Calculations on Cu6TaO8 (I422) with DFT-r2SCAN yield a net moment of 0.00 μB/formula unit.
With DFT-PBEsol, we obtain for B2 MnPd (Pm-3m) (remark: not the ground state) a total magnetic moment per formula unit of 4.37 μB.
Calculations on orthorhombic CuZn2Al (Pmm2) with DFT-r2SCAN yield a total spin moment per formula unit of 0.00 μB.
Calculations on AgZn2InTe4 (I-4) with r2SCAN+rVV10 yield a magnetic moment of 0.00 μB/formula unit.